{"formula": "LuCo3", "sg": "R-3m", "xc": "GGA-PBE", "cell volume V (hexagonal axes, Z = 9) [Å³]": 507.6, "volume per atom [Å³]": 14.10}